Calculated properties

At the r2SCAN+U level, LaU2O7 (P21/m) shows an electron mass (along b) of 2.6 m_e and an electron mass (along a) of 4.8 m_e.
According to r2SCAN+U, Co₂O₁₀P₃ (P-1) has an electron mass (at 7° from the normal to the bc plane) of 35 m_e.